DFT results

Task: estimate the self-consistent phonons (a learned potential corrected by r²SCAN, on DFT's structure as the potential relaxed it when warm) result for Cu2SrGeS4 (P3221).
Answer: temperature from which it is stable by SCPH in a potential corrected to r2SCAN 0.0 K, static frequency of the softest mode that doubles the cell at 300 K by SCPH in a potential corrected to r2SCAN 29 cm⁻¹, static frequency of the lowest optical mode at Γ at 300 K by SCPH in a potential corrected to r2SCAN 47 cm⁻¹, lowest static frequency in the superlattice at 300 K by SCPH in a potential corrected to r2SCAN 29 cm⁻¹, vibrational entropy at 300 K by SCPH in a potential corrected to r2SCAN 256.8 J/(mol K) and vibrational free energy at 300 K by SCPH in a potential corrected to r2SCAN -15.6 meV per atom

Q: What does self-consistent phonons (a learned potential corrected by r²SCAN, on DFT's structure as the potential relaxed it when warm) give for cubic Sn2K2O3?
A: The temperature from which it is stable by SCPH in a potential corrected to r2SCAN is 0.0 K, the static frequency of the softest mode that doubles the cell at 300 K by SCPH in a potential corrected to r2SCAN is 41 cm⁻¹, the static frequency of the lowest optical mode at Γ at 300 K by SCPH in a potential corrected to r2SCAN is 77 cm⁻¹, the static frequency of the lowest optical mode at Γ, if it's polar, at 300 K by SCPH in a potential corrected to r2SCAN is 77 cm⁻¹, the lowest static frequency in the superlattice at 300 K by SCPH in a potential corrected to r2SCAN is 35 cm⁻¹ and the vibrational entropy at 300 K by SCPH in a potential corrected to r2SCAN is 217.7 J/(mol K).

Q: What does self-consistent phonons (a learned potential corrected by r²SCAN, on DFT's structure as the potential relaxed it when warm) give for Ba2NH (R-3m)?
A: The temperature from which it is stable by SCPH in a potential corrected to r2SCAN is 0.0 K, the static frequency of the softest mode that doubles the cell at 300 K by SCPH in a potential corrected to r2SCAN is 22 cm⁻¹, the static frequency of the lowest optical mode at Γ at 300 K by SCPH in a potential corrected to r2SCAN is 57 cm⁻¹, the lowest static frequency in the superlattice at 300 K by SCPH in a potential corrected to r2SCAN is 22 cm⁻¹, the vibrational entropy at 300 K by SCPH in a potential corrected to r2SCAN is 127.6 J/(mol K) and the vibrational free energy at 300 K by SCPH in a potential corrected to r2SCAN is -9.9 meV per atom.

Q: What does self-consistent phonons (a learned potential corrected by r²SCAN+rVV10, on DFT's structure as the potential relaxed it when warm) give for BaPo (Fm-3m)?
A: The temperature from which it is stable by SCPH in a potential corrected to r2SCAN is 0.0 K, the static frequency of the softest mode that doubles the cell at 300 K by SCPH in a potential corrected to r2SCAN is 34 cm⁻¹, the static frequency of the lowest optical mode at Γ at 300 K by SCPH in a potential corrected to r2SCAN is 83 cm⁻¹, the static frequency of the lowest optical mode at Γ, if it's polar, at 300 K by SCPH in a potential corrected to r2SCAN is 83 cm⁻¹, the lowest static frequency in the superlattice at 300 K by SCPH in a potential corrected to r2SCAN is 22 cm⁻¹ and the vibrational entropy at 300 K by SCPH in a potential corrected to r2SCAN is 107.4 J/(mol K).